DFT results

We ran PBEsol+U on orthorhombic La<sub>2</sub>Cu<sub>2</sub>O<sub>5</sub> (Pbam, orthorhombic) and found that its high-frequency relative permittivity is 7.63, its ionic contribution to the dielectric constant is 20.2, its refractive index (RI) is 2.76, its Δn is 0.561, its below-bandgap Fresnel reflectance is 0.219 and its high-frequency polarizability α<sub>∞</sub> is 18.1 Å³ per formula unit.

When orthorhombic HfSnS<sub>3</sub> (Pnma, orthorhombic) is calculated with HSE06, the high-frequency relative permittivity is 7.50, the refractive index (RI) is 2.74, the Δn is 0.226, the below-bandgap Fresnel reflectance is 0.216 and the high-frequency polarizability α<sub>∞</sub> is 19.3 Å³ per formula unit.

When K2AuAsS4 (P21/m) is calculated with HSE06, the high-frequency relative permittivity is 4.34, the refractive index (RI) is 2.08, the Δn is 0.214, the below-bandgap Fresnel reflectance is 0.123 and the high-frequency polarizability α<sub>∞</sub> is 26.3 Å³ per formula unit.

We ran r2SCAN and r2SCAN+rVV10 on Al2TeSe4 (I4/m) and found that its high-frequency relative permittivity is 7.98, its ionic contribution to the dielectric constant is 8.37, its refractive index (RI) is 2.83, its Δn is 0.634, its below-bandgap Fresnel reflectance is 0.228 and its high-frequency polarizability α<sub>∞</sub> is 30.2 Å³ per formula unit.

When monoclinic YSbO<sub>4</sub> (P2<sub>1</sub>/c, monoclinic) is calculated with r²SCAN, the high-frequency relative permittivity is 4.02, the ionic contribution to the dielectric constant is 10.6, the refractive index (RI) is 2.00, the Δn is 0.053, the below-bandgap Fresnel reflectance is 0.112 and the high-frequency polarizability α<sub>∞</sub> is 8.97 Å³ per formula unit.

When trigonal NiGeIrO<sub>6</sub> (P-31c, trigonal) is calculated with r2SCAN+U and HSE06, the high-frequency relative permittivity is 8.64, the ionic contribution to the dielectric constant is 10.3, the refractive index (RI) is 2.94, the Δn is 0.437, the below-bandgap Fresnel reflectance is 0.242 and the high-frequency polarizability α<sub>∞</sub> is 15.9 Å³ per formula unit.

We ran HSE06 on trigonal Na<sub>2</sub>Pt(OH)<sub>6</sub> (P-3, trigonal) and found that its high-frequency relative permittivity is 2.89, its refractive index (RI) is 1.70, its Δn is 0.134, its below-bandgap Fresnel reflectance is 0.067 and its high-frequency polarizability α<sub>∞</sub> is 12.1 Å³ per formula unit.

We ran HSE06 on rhombohedral Cr<sub>2</sub>O<sub>3</sub> (R-3c, rhombohedral) (based on the r²SCAN-rVV10 crystal structure) (remark: on the structure from r²SCAN+rVV10) and found that its high-frequency relative permittivity is 5.27. Experiment gives it an electronic permittivity of 6.5 (square of refractive index).

We ran HSE06 on rhombohedral ZnWF<sub>6</sub> (R-3, rhombohedral) and found that its high-frequency relative permittivity is 2.38, its refractive index (RI) is 1.54, its Δn is 0.018, its below-bandgap Fresnel reflectance is 0.045 and its high-frequency polarizability α<sub>∞</sub> is 7.93 Å³ per formula unit.

When orthorhombic HgZnS<sub>2</sub> (Pmn2<sub>1</sub>, orthorhombic) is calculated with HSE06, the high-frequency relative permittivity is 6.32, the refractive index (RI) is 2.51, the Δn is 0.065, the below-bandgap Fresnel reflectance is 0.186 and the high-frequency polarizability α<sub>∞</sub> is 13.7 Å³ per formula unit.

We ran HSE06 on NaBa3BiO6 (R-3c) and found that its high-frequency relative permittivity is 3.76, its refractive index (RI) is 1.94, its Δn is 0.040, its below-bandgap Fresnel reflectance is 0.102 and its high-frequency polarizability α<sub>∞</sub> is 21.8 Å³ per formula unit.

When CsGaS2-mC16 (C2/c) is calculated with r²SCAN, the high-frequency relative permittivity is 3.53, the frequency of the lowest-lying optic mode at the zone centre is 34 cm⁻¹, the max. Gamma-point phonon frequency (incl. LO/TO splitting) is 390 cm⁻¹ and the average frequency ω<sub>avg</sub> of the polar lattice vibrations is 68 cm⁻¹.

When tetragonal Ba<sub>2</sub>Sr<sub>2</sub>Bi<sub>2</sub>Se (I4/mmm, tetragonal) is calculated with HSE06, the high-frequency relative permittivity is 9.16, the refractive index (RI) is 3.03, the Δn is 0.136, the below-bandgap Fresnel reflectance is 0.253 and the high-frequency polarizability α<sub>∞</sub> is 51.0 Å³ per formula unit.

When DyFeO3 (Pnma) is calculated with r2SCAN+U and HSE06, the high-frequency relative permittivity is 4.98, the ionic contribution to the dielectric constant is 18.5, the refractive index (RI) is 2.23, the Δn is 0.052, the below-bandgap Fresnel reflectance is 0.145 and the high-frequency polarizability α<sub>∞</sub> is 7.66 Å³ per formula unit. Measurements on DyFeO3 (Pnma) find a size of the birefringence of 0.034 (orthorhombic perovskite, at 633 nm).

When NiCO4 (P21) is calculated with r2SCAN+U and HSE06, the high-frequency relative permittivity is 2.99, the ionic contribution to the dielectric constant is 3.30, the refractive index (RI) is 1.73, the Δn is 0.145, the below-bandgap Fresnel reflectance is 0.071 and the high-frequency polarizability α<sub>∞</sub> is 5.98 Å³ per formula unit.

When ε-Zn(OH)<sub>2</sub> is calculated with r²SCAN, the high-frequency relative permittivity is 2.58, the ionic contribution to the dielectric constant is 2.50, the refractive index (RI) is 1.61, the Δn is 0.006, the below-bandgap Fresnel reflectance is 0.054 and the high-frequency polarizability α<sub>∞</sub> is 4.31 Å³ per formula unit. In experiments on it, the refractive index is 1.578 (wülfingite, at 589 nm, middle principal value).

When rhombohedral Al<sub>3</sub>RhS<sub>6</sub> (R-3, rhombohedral) is calculated with HSE06, the high-frequency relative permittivity is 8.37, the refractive index (RI) is 2.89, the Δn is 0.357, the below-bandgap Fresnel reflectance is 0.236 and the high-frequency polarizability α<sub>∞</sub> is 29.7 Å³ per formula unit.

When orthorhombic Tl<sub>2</sub>CdTe<sub>2</sub> (Ibam, orthorhombic) is calculated with r2SCANh, the high-frequency relative permittivity is 9.52, the frequency of the lowest-lying optic mode at the zone centre is 23 cm⁻¹ and the max. Gamma-point phonon frequency (incl. LO/TO splitting) is 151 cm⁻¹.

When Na4Zr2Si3O12 (R-3c) is calculated with HSE06, the high-frequency relative permittivity is 2.82, the refractive index (RI) is 1.68, the Δn is 0.030, the below-bandgap Fresnel reflectance is 0.064 and the high-frequency polarizability α<sub>∞</sub> is 24.3 Å³ per formula unit. Experimentally, Na4Zr2Si3O12 (R-3c) has a refractive index of 1.692 (at 589 nm, least principal value).

We ran r²SCAN on Ag2AuGaF6 (C2/m) and found that its high-frequency relative permittivity is 3.73, its ionic contribution to the dielectric constant is 3.83, its refractive index (RI) is 1.93, its Δn is 0.340, its below-bandgap Fresnel reflectance is 0.101 and its high-frequency polarizability α<sub>∞</sub> is 15.9 Å³ per formula unit.

When La2Ni2O5 (C2/c) is calculated with PBEsol+U, the high-frequency relative permittivity is 5.81, the ionic contribution to the dielectric constant is 15.7, the refractive index (RI) is 2.41, the Δn is 0.134, the below-bandgap Fresnel reflectance is 0.171 and the high-frequency polarizability α<sub>∞</sub> is 16.7 Å³ per formula unit.

We ran HSE06 on orthorhombic Rb(HF)(H2PO4) (Pna21, No. 33) and found that its high-frequency relative permittivity is 2.12, its refractive index (RI) is 1.45, its Δn is 0.038, its below-bandgap Fresnel reflectance is 0.034 and its high-frequency polarizability α<sub>∞</sub> is 8.08 Å³ per formula unit.

When trigonal BiScWO<sub>6</sub> (P-31c, trigonal) is calculated with r²SCAN (remark: has imaginary modes), the high-frequency relative permittivity is 5.84, the refractive index (RI) is 2.42, the Δn is 0.047, the below-bandgap Fresnel reflectance is 0.172, the high-frequency polarizability α<sub>∞</sub> is 17.6 Å³ per formula unit and the ω<sub>LO</sub>,max is 717 cm⁻¹.

When monoclinic NH<sub>4</sub>AsO<sub>2</sub> (P2<sub>1</sub>/c, monoclinic) is calculated with HSE06, the high-frequency relative permittivity is 3.04, the refractive index (RI) is 1.74, the Δn is 0.153, the below-bandgap Fresnel reflectance is 0.073 and the high-frequency polarizability α<sub>∞</sub> is 7.13 Å³ per formula unit.